DFT results

HSE gives GaAlS3 [Cc] a magnetic moment of 0.00 μB/formula unit.